Computed values

* brownmillerite In2Sr2O5: r²SCAN high-frequency dielectric constant ε∞ 3.86, ionic permittivity 9.07, RI 1.97, birefringence 0.040, sub-bandgap reflectance 0.106, clamped-ion polarisability 16.4 Å³ per formula unit
* Pb3Na6P4S16 in R3m, #160: r²SCAN high-frequency dielectric constant ε∞ 5.10, ionic permittivity 8.57, RI 2.26, birefringence 0.109, sub-bandgap reflectance 0.149, clamped-ion polarisability 93.8 Å³ per formula unit
* ZrCoCuS4 in Imma, #74: r²SCAN (remark: has imaginary modes) high-frequency dielectric constant ε∞ 15.5, RI 3.93, birefringence 0.352, sub-bandgap reflectance 0.353, clamped-ion polarisability 24.7 Å³ per formula unit, highest longitudinal-optic (LO) polar mode frequency 403 1/cm
* Li2PdF6 in P42/mnm: HSE high-frequency dielectric constant ε∞ 2.64, RI 1.63, birefringence 0.062, sub-bandgap reflectance 0.057, clamped-ion polarisability 8.10 Å³ per formula unit
* SnCrSr2O6 in C2/m, #12: r²SCAN+U and HSE06 high-frequency dielectric constant ε∞ 4.75, ionic permittivity 20.2, RI 2.18, birefringence 0.130, sub-bandgap reflectance 0.138, clamped-ion polarisability 16.2 Å³ per formula unit
* HfBi2SrO6 in R3, #146: HSE high-frequency dielectric constant ε∞ 4.75, RI 2.18, birefringence 0.059, sub-bandgap reflectance 0.138, clamped-ion polarisability 20.9 Å³ per formula unit
* MgTe2O5 in Pbcn, #60: LDA high-frequency dielectric constant ε∞ 4.85
* CsBrF4 in Immm, #71: r²SCAN high-frequency dielectric constant ε∞ 2.45, ionic permittivity 4.20, RI 1.56, birefringence 0.221, sub-bandgap reflectance 0.048, clamped-ion polarisability 9.16 Å³ per formula unit
* Ba3WO6 in P-1: r²SCAN high-frequency dielectric constant ε∞ 4.06, ionic permittivity 18.5, RI 2.02, birefringence 0.061, sub-bandgap reflectance 0.113, clamped-ion polarisability 21.0 Å³ per formula unit
* Gd2Si2O7 in P21/c, #14: HSE06, on the structure from r²SCAN high-frequency dielectric constant ε∞ 3.35
* VRhO4 in Cmcm, #63: HSE high-frequency dielectric constant ε∞ 5.68, RI 2.38, birefringence 0.076, sub-bandgap reflectance 0.167, clamped-ion polarisability 10.5 Å³ per formula unit
* CaCl2 in P42/mnm, #136: HSE high-frequency dielectric constant ε∞ 2.60, RI 1.61, birefringence 0.023, sub-bandgap reflectance 0.055, clamped-ion polarisability 6.99 Å³ per formula unit [measured: CaCl2 (hydrophilite, Pnnm): refractive index = 1.605 (at 589 nm)]
* K2TiSi3O9 in P63/m: HSE high-frequency dielectric constant ε∞ 2.86, RI 1.69, birefringence 0.067, sub-bandgap reflectance 0.066, clamped-ion polarisability 18.1 Å³ per formula unit
* CuTi2O2(PO4)2 in P21/c: r²SCAN and HSE06 high-frequency dielectric constant ε∞ 3.59, ionic permittivity 7.42, RI 1.90, birefringence 0.148, sub-bandgap reflectance 0.096, clamped-ion polarisability 19.5 Å³ per formula unit
* Sn2CdBeP4 in I-4, #82: r²SCAN high-frequency dielectric constant ε∞ 10.3, ionic permittivity 2.38, RI 3.22, birefringence 0.009, sub-bandgap reflectance 0.276, clamped-ion polarisability 32.6 Å³ per formula unit
* WBaO4 in P21/m, #11: HSE high-frequency dielectric constant ε∞ 3.98, RI 1.99, birefringence 0.172, sub-bandgap reflectance 0.110, clamped-ion polarisability 10.7 Å³ per formula unit [measured: WBaO4 (tetragonal, I41/a): refractive index = 1.84 (at 1064 nm)]
* IrFeYO6 in P-31c, #163: HSE high-frequency dielectric constant ε∞ 8.40, RI 2.90, birefringence 0.079, sub-bandgap reflectance 0.237, clamped-ion polarisability 17.7 Å³ per formula unit
* Zr6O11 in Pmm2, #25: HSE high-frequency dielectric constant ε∞ 6.03, RI 2.45, birefringence 0.321, sub-bandgap reflectance 0.177, clamped-ion polarisability 30.2 Å³ per formula unit
* Ag5AuF8 in I-4: HSE high-frequency dielectric constant ε∞ 3.46, RI 1.86, birefringence 0.139, sub-bandgap reflectance 0.090, clamped-ion polarisability 21.1 Å³ per formula unit
* WNbSr2N5 in Cmc21, #36: r²SCAN high-frequency dielectric constant ε∞ 6.23, ionic permittivity 16.9, RI 2.50, birefringence 0.564, sub-bandgap reflectance 0.183, clamped-ion polarisability 20.6 Å³ per formula unit
* CdMgTe2 in P3m1, #156: r²SCAN and r²SCAN+rVV10 high-frequency dielectric constant ε∞ 6.02, ionic permittivity 2.57, RI 2.45, birefringence 0.003, sub-bandgap reflectance 0.177, clamped-ion polarisability 20.3 Å³ per formula unit
* KInTe2O6 in Pnma, #62: r²SCAN high-frequency dielectric constant ε∞ 3.62, ionic permittivity 4.99, RI 1.90, birefringence 0.083, sub-bandgap reflectance 0.097, clamped-ion polarisability 18.1 Å³ per formula unit
* HoHO in F-43m, #216: r²SCAN high-frequency dielectric constant ε∞ 4.43, ionic permittivity 10.2, RI 2.10, birefringence 0.000, sub-bandgap reflectance 0.126, clamped-ion polarisability 4.56 Å³ per formula unit
* Sm4Na5Si4O16F in I-4, #82: r²SCAN high-frequency dielectric constant ε∞ 2.99, ionic permittivity 8.80, RI 1.73, birefringence 0.012, sub-bandgap reflectance 0.071, clamped-ion polarisability 36.0 Å³ per formula unit
* Fe3Sb2O4Br4 in Cmce, #64: r²SCAN+U+rVV10 and HSE06 (remark: has imaginary modes) high-frequency dielectric constant ε∞ 4.04, ionic permittivity 14.2, RI 2.01, birefringence 0.164, sub-bandgap reflectance 0.113, clamped-ion polarisability 33.9 Å³ per formula unit
* cervantite (SbO2): r²SCAN high-frequency dielectric constant ε∞ 4.80, ionic permittivity 13.5, RI 2.19, birefringence 0.123, sub-bandgap reflectance 0.139, clamped-ion polarisability 5.22 Å³ per formula unit [measured: refractive index = 2 (cervantite, at 589 nm)]
* LaPSe4 in P21/m, #11: HSE high-frequency dielectric constant ε∞ 5.70, RI 2.39, birefringence 0.314, sub-bandgap reflectance 0.168, clamped-ion polarisability 25.1 Å³ per formula unit
* ScNi2BiO6 in R3, #146: r²SCAN+U and HSE06 high-frequency dielectric constant ε∞ 4.96, ionic permittivity 8.40, RI 2.23, birefringence 0.053, sub-bandgap reflectance 0.145, clamped-ion polarisability 15.4 Å³ per formula unit
* Ga2CaAs2O7 in R32, #155: HSE high-frequency dielectric constant ε∞ 3.05, RI 1.75, birefringence 0.114, sub-bandgap reflectance 0.074, clamped-ion polarisability 17.7 Å³ per formula unit
* WO3 in Pm-3m: HSE high-frequency dielectric constant ε∞ 6.75, RI 2.60, birefringence 0.000, sub-bandgap reflectance 0.197, clamped-ion polarisability 8.59 Å³ per formula unit [measured: WO3 (P21/c): electronic permittivity = 5 (300 K), refractive index = 2.3, size of the birefringence = 0.42 (single crystal, 298 K, maximum birefringence, modified Chaulnes method)]
* Cr2ScBiO6 in R3, #146: r²SCAN+U and HSE06 high-frequency dielectric constant ε∞ 5.43, ionic permittivity 17.7, RI 2.33, birefringence 0.035, sub-bandgap reflectance 0.160, clamped-ion polarisability 16.0 Å³ per formula unit
* Ir2CaSr7O12 in R32, #155: HSE high-frequency dielectric constant ε∞ 4.18, RI 2.05, birefringence 0.046, sub-bandgap reflectance 0.118, clamped-ion polarisability 39.4 Å³ per formula unit